When LiMg2In2 (space group Cmcm, orthorhombic) is calculated with r2SCAN, with faces that a learned potential relaxed and DFT didn't, the 5 nm particle formation energy from slabs optimized with a machine learning potential rather than DFT is -0.096 eV/atom.
We ran r2SCAN, with faces that a learned potential relaxed and DFT didn't on GdOF (space group R-3m) and found that its 5 nm particle formation energy from slabs optimized with a machine learning potential rather than DFT is -4.012 eV/atom.
We ran r2SCAN, with faces that a learned potential relaxed and DFT didn't on SrMgF4 (space group Cmc21) and found that its 5 nm particle formation energy from slabs optimized with a machine learning potential rather than DFT is -3.937 eV/atom.